Calculated properties

| formula | space group | system | method | remark | result |
|---|---|---|---|---|---|
| ordered HfS2Br1.5Cl0.5 | No. 1 | - | DD-r2SCANH | - | computed E_g 3.3 eV |
| SnZnAgSc | No. 47 | - | DFT-PBEsol | - | polycrystalline Poisson's ratio ν (Hill average) 0.292; aggregate compressional wave velocity V_P 4.386 km/s; isotropic aggregate V_S 2.379 km/s; θ_D from the mean sound velocity 298.3 K |
| zirconium(IV) molybdate | No. 12 | substitutional N impurity at the O site, 4i, frac. coords. 0.39 0 0.63, growth conditions minimizing the defect's E_form | r2SCAN+rVV10 with HSE06 band edges | further charges may be stable | formation energy at the VBM for charge state +3 -2.49 eV; formation energy at the VBM for charge state +1 2.17 eV; formation energy at the VBM for charge state 0 4.25 eV; formation energy at the VBM for charge state -1 6.20 eV |
| Y10Bi3Te3 | P-62m | - | r2SCAN+rVV10 | - | net magnetization 0.0 Bohr magnetons per atom |
| SnPt2Y2 | No. 127 | - | PET-OMAD-S (machine-learned potential) | - | C44 48.24 GPa; polycrystalline Poisson's ratio ν (Hill average) 0.336; aggregate compressional wave velocity V_P 3.819 km/s; isotropic aggregate V_S 1.897 km/s; θ_D from the mean sound velocity 228.5 K |
| Sc2Cu3Ga4 | Cmce | - | DFT (r2SCAN) | - | D(E_F) 0.54 per eV per atom |
| La5Mg4Zn | P4/mmm | - | DFT (r2SCAN) | - | Bader partial charge averaged over La sites 0.74 e; Bader partial charge averaged over Mg sites -0.59 e; Bader partial charge averaged over Zn sites -1.33 e |
| film of TaSb2(20-1) on hexagonal BN(0001) | - | - | r2SCAN+rVV10 | - | shortest interatomic distance across the interface 3.64 angstrom; interface dipole Δ 0.394 eV |
| NaCl-type manganese mononitride | - | substitutional Bi impurity at the Mn site, sublattice concentration 1/16 | DFT (LDA) | not the ground state; doubtful | total spin moment per cell 46.41 μB |
| CuAg9 | No. 83 | (1 0 1) surface, 6.8 Å thick film | DFT (r2SCAN) | - | workfunction 4.1 eV |
| ordered CuIn0.5Al0.5Se0.5S1.5 | No. 1 | - | DFT (r2SCAN) | - | electron effective mass 0.17 m0 |
| Cs2Zn3SiAs4 | C222 | - | r2SCAN+rVV10 | - | electron effective mass m_n* (density of states) 0.52 m0; conduction band effective density of states N_c at 300 K 9.3e+18 per cm³; energy separation between the two lowest conduction bands 0.97 eV; effective mass of a hole (m*_h) 0.59 m0; hole density-of-states effective mass 1.2 m0; valence band effective density of states N_v at 300 K 3.1e+19 per cm³ |
| Mg3Pd2Pt | P-3m1 | - | DFT (r2SCAN) | - | D(E_F) 0.33 per eV per atom |
| ordered In0.5Al0.5P0.75Sb0.25 | No. 160 | +2% (11-20) biaxial strain | PET-OMat-S (machine-learned potential) | - | lowest zone-center optical phonon frequency (negative if imaginary) 42.26 cm⁻¹ |
| Au5Pd4Hf | No. 2 | - | DFT (r2SCAN) | - | mean Bader atomic volume of hafnium 12.3 Å³; mean Bader atomic volume of palladium 16.0 Å³; mean Bader atomic volume of gold 18.0 Å³ |
| MnSrAs2 | No. 129 | - | DFT (r2SCAN) | - | closest Mn–As contact distance 2.54 angstrom; first-neighbor distance r(As–As) 2.87 angstrom; closest Sr–As contact distance 3.20 angstrom |
| C6H13InO3 | P1 | - | r2SCAN+rVV10 | - | electron effective mass 2.70 m0 |
| ScIn(BO3)2 | R-3 | - | DFT (r2SCAN) | - | phonon free energy F_ph(50 K) 99 meV/atom; phonon free energy F_ph(100 K) 98 meV/atom; phonon free energy F_ph(200 K) 92 meV/atom; phonon free energy F_ph(298 K) 80 meV/atom; phonon free energy F_ph(600 K) 14 meV/atom; phonon free energy F_ph(1000 K) -125 meV/atom |
| IrRhCo6 | No. 187 | - | DFT (r2SCAN) | - | imaginary dielectric function ε_2 (interband only) at 0.5 eV 51; imaginary dielectric function ε_2 (interband only) at 0.75 eV 35; imaginary dielectric function ε_2 (interband only) at 1 eV 30; imaginary dielectric function ε_2 (interband only) at 1.25 eV 40; imaginary dielectric function ε_2 (interband only) at 1.5 eV 49; imaginary dielectric function ε_2 (interband only) at 2 eV 37 |
| Ir4CoLa | No. 65 | under 10 GPa pressure | DFT-PBEsol | - | computed E_g 0.0 eV |
| Au3Mg4Sb | No. 139 | - | DFT (r2SCAN) | - | compression modulus 74 GPa |
| dipotassium hexafluoronickelate | No. 225 | - | r2SCAN+U | - | average on-site IFC (K) 37 N/m; average on-site IFC (Ni) 794 N/m; average on-site IFC (F) 151 N/m |
| Ti5RhS10 | No. 2 | - | DFT (r2SCAN) | - | compression modulus 71 GPa |
| 2H-tungsten(IV) sulfide | - | substitutional F impurity at the S site, Δμ at the growth limit of lowest defect ΔH_f | r2SCAN+rVV10 with HSE06 band edges | - | defect formation energy with E_F halfway between the VBM and CBM 1.84 eV |